First-principles data

C28H26Cu2N6S4 in P-1 by r2SCAN+rVV10 -> elastic constant (C45) 2.9 GPa, elastic constant (C46) -0.6 GPa, elastic constant (C56) -1.1 GPa
Ru2Sc3Zn in P-3m1, no. 164 by r2SCAN -> elastic constant (C11) 197 GPa, elastic constant (C12) 94.2 GPa, elastic constant (C13) 88.6 GPa, elastic constant (C33) 208 GPa, elastic constant (C44) 48.6 GPa, elastic constant (C14) -7.1 GPa